First-principles data

Y2PtPdP2 (P-6m2) | PET-OMat-S (machine-learned potential) | volume of the conventional unit cell (6 atoms) 114.4 Å³ | volume per atom 19.06 Å³
CdPb₂S₃ (Immm) | SevenNet-l3i5 (machine-learned potential) | volume of the unit cell (Z = 2) 299.3 Å³ | volume per atom 24.94 Å³
SnReS4 (P-6m2) | PBE+D3(BJ) | unit cell volume 117.8 Å³ | number of formula units Z 1
Ta₃LaSr₂O₁₁ (Immm) | r²SCAN | unit cell volume 487.6 Å³ | number of formula units Z 2
CrNa₂O₃ (Cmc2₁) | r2SCAN+U | volume of the conventional unit cell (Z = 4) 326.2 Å³
Ba(C₂H₂O₄)(C₂O₄)·2H₂O (C2/c) | PBE0 | cell volume 906.4 Å³ | number of formula units Z 4
Ba3Al3NbSi2O14 (P321) | HSE | volume of the conventional unit cell 318.6 Å³ | number of atoms in the cell 23
SnAuAg₇ (Imm2) | r²SCAN | unit cell volume 323.2 Å³ | number of atoms in the cell 18